Calculated properties

Formula	Space group	Theory	Energy offset ΔE to the next same-spin valence band [eV]
Li2NpO3	#65	r²SCAN	0.00